Calculated properties

With r²SCAN, we obtain for trigonal InO₈Rb₃V₂ (P-3m1) a volume per atom of 16.7 Å3/atom. With BEEF-vdW, we obtain for orthorhombic BCCo₄Sc₂Si₂ (Amm2) a volume per atom of 11.5 Å3/atom. Calculations on monoclinic AsB₂Ni₈ (C2/m) with r²SCAN yield a volume per atom of 10.0 Å3/atom. With r2SCAN+rVV10, we obtain for monoclinic Br₃H₂Tl (C2/c) a volume per atom of 24.3 Å3/atom. Calculations on tetragonal AlNi₁₂Sn₃ (P4/mmm) with r²SCAN yield a volume per atom of 12.2 Å3/atom. Calculations on orthorhombic Fe₆GeS₂Te₆ (C222) with r²SCAN yield a volume per atom of 26.0 Å3/atom. With r2SCAN+rVV10, we obtain for orthorhombic La₃S₆Sc (Pmc2₁) (spin polarisation off) a volume per atom of 23.2 Å3/atom. With r²SCAN, we obtain for hexagonal BaO₉PbSi₃ (P-6c2) a volume per atom of 14.5 Å3/atom. Calculations on orthorhombic In₃Y₃Zn₂ (Cmcm) with r²SCAN yield a volume per atom of 23.9 Å3/atom. Calculations on monoclinic S₃Se₃TiZr (Pm) with optB88-vdW yield a volume per atom of 22.0 Å3/atom. With PBEsol, we obtain for tetragonal AlMoV₄ (P4/mmm) a volume per atom of 13.6 Å3/atom. Calculations on orthorhombic MoN₄Nb₂Ti (Pmm2) with PBEsol yield a volume per atom of 10.0 Å3/atom. With r2SCAN+rVV10, we obtain for rhombohedral Sc₃Se₄ (R-3m) a volume per atom of 23.1 Å3/atom. With HSE06, we obtain for monoclinic AlBGaSb₃ (Cm) a volume per atom of 25.0 Å3/atom. Calculations on ScTa2Ga4 (I4/mmm) (+1.5% biaxial strain in the (001) plane) with HSE06 yield a volume per atom of 17.6 Å3/atom. Calculations on orthorhombic AlCaNO (Pmc2₁) with PBEsol yield a volume per atom of 13.2 Å3/atom.